Calculated properties

compound	symmetry	method	mean distance from Ga to its 12 nearest neighbours [Å]	mean distance from Al to its 12 nearest neighbours [Å]
Al2GaV3Zn6	C2/m, #12	r2SCAN meta-GGA	2.689	2.686